Computed values

When Cr2As (P4/nmm) is calculated with LDA, the net moment is 0.00 μB/formula unit.